DFT results

Q: What does r2SCAN+rVV10, harmonic give for rhombohedral barium superoxide (Ba(O2)2) [R-3m]?
A: The upper bound over lower bound of the lowest forbidden phonon frequency range (DFT-r2SCAN, 1 if there is none) is 1.29, the zero-point vibrational energy (ZPVE) from the r2SCAN meta-GGA is 56.5 meV per atom and the vib. entropy (298 K, r2SCAN) is 138.5 J/(mol K).

Task: estimate the r2SCAN, harmonic result for scheelite-type barium molybdate (BaMoO4).
Answer: upper bound over lower bound of the lowest forbidden phonon frequency range (DFT-r2SCAN, 1 if there is none) 1.38, zero-point vibrational energy (ZPVE) from the r2SCAN meta-GGA 63.6 meV per atom and vib. entropy (298 K, r2SCAN) 151.8 J/(mol K)
Measurements on it find a standard entropy of 36.3 cal/(mol K) (298 K).